When Cr2Sr3O8 in P-1, triclinic is calculated with r²SCAN+U, the Curie temperature is 17 K, the mean field temperature is 33 K, the Curie Weiss temperature is 33 K, the magnon bandwidth is 34 meV, the spin wave stiffness is 25 meV Å² and the exchange stiffness is 0.11 pJ/m. We ran r²SCAN on SnFe2Sc6 in Immm, orthorhombic and found that its Curie temperature is 371 K, its mean field temperature is 718 K, its Curie Weiss temperature is 696 K and its magnon bandwidth is 328 meV.